First-principles data

RbTlWCl6 (space group #163) was studied in r2SCAN+U+rVV10, where its 4p-projected electron count per Rb site in the occupied bands equals 6.0, its centroid of the occupied Rb 4p PDOS (E_VBM = 0) equals -9.57 eV, its 6s-projected electron count per Tl site in the occupied bands equals 2.0, its centroid of the occupied Tl 6s PDOS (E_VBM = 0) equals -3.63 eV, its 6p-projected electron count per Tl site in the occupied bands equals 0.7 and its 5d-projected electron count per W site in the occupied bands equals 4.2.
Within DFT-r2SCAN, NdBi2O4Br (space group #123) is found to have a 5d-projected electron count per Nd site in the occupied bands of 1.1, a centroid of the occupied Nd 5d PDOS (E_VBM = 0) of -2.78 eV, a 6s-projected electron count per Bi site in the occupied bands of 1.8, a centroid of the occupied Bi 6s PDOS (E_VBM = 0) of -8.36 eV, a 6p-projected electron count per Bi site in the occupied bands of 1.4 and a centroid of the occupied Bi 6p PDOS (E_VBM = 0) of -3.33 eV.